First-principles data

HSE06+SOC predicts that p-type conduction in SrLaAuS₃ (strontium lanthanum gold sulfide) (Cmcm, no. 63) has a maximum S²σ/τ at 300 K of 8.2 ×10¹⁰ W/(m K² s), a maximum S²σ/τ at 600 K of 22 ×10¹⁰ W/(m K² s) and a maximum S²σ/τ at 900 K of 34 ×10¹⁰ W/(m K² s).
r2SCAN+rVV10 predicts that CsHoS₂ (cesium holmium sulfide) (R3̄m, no. 166) (at 600 K) has a lattice component of thermal conductivity (κl) of 1.8 W m-1 K-1, a lattice thermal conductivity without isotope scattering of 1.8 W m-1 K-1, a phonon thermal conductivity for a grain size of 100 nm of 1.5 W m-1 K-1, a phonon thermal diffusivity Dph of 1.3 mm²/s, a CV/V of 1.45 MJ/(m³ K) and a heat-capacity-weighted mean anharmonic linewidth relative to frequency (%) of 4.0.
DFT-r2SCAN gives the (001) surface of Sr₂Au₃Si (strontium gold silicide) (Pmm2, no. 25) (terminated by a half-occupied layer of Sr over Au) a vacuum work function of 2.18 eV.
r2SCAN+SOC predicts that LiTlPbCl6 (P-31c) has a r2SCAN Eg w/ SOC of 2.14 eV.